Simulation summary

According to PET-MAD-S 1.6 (machine-learned potential), ZrTa5Ru6 (P2/m) has a bulk modulus of 197 GPa. At the Eliashberg theory (on r²SCAN's linear response, with PBEsol's spin-orbit correction) level, HfTe3 (P21/m) shows a Sommerfeld coefficient γ in r2SCAN, with any correction for spin-orbit coupling of 5.07 mJ/(mol K²), a superconducting temperature by anisotropic Eliashberg theory in r2SCAN, with any correction for spin-orbit coupling of 3.7 K, an electron-phonon coupling λ of 0.60, a superconducting temperature by isotropic Eliashberg theory of 1.6 K, a London penetration depth without defects in r2SCAN, with any correction for spin-orbit coupling of 82 nm and a coherence length without defects in r2SCAN, with any correction for spin-orbit coupling of 300 nm.